HSE06 with spin-orbit coupling where it matters, averaged at 300 K, over all directions predicts that Ag2Al2Se3S (C2, no. 5) has an average hole effective mass (HSE06) of 1.12 mₑ.
HSE06 with spin-orbit coupling where it matters, averaged at 300 K, over all directions gives Ga2GeTe (I-42d, no. 122) (carriers: holes) an average hole effective mass (HSE06) of 0.31 mₑ.
HSE06 with spin-orbit coupling where it matters, averaged at 300 K, over all directions predicts that beta-boron oxide (Cmc21, no. 36) has an average hole effective mass (HSE06) of 2.72 mₑ.